Computed values

STe2Y (Cmcm) / r2SCAN+rVV10 / ħω_p,max − ħω_p,min: 8.14 eV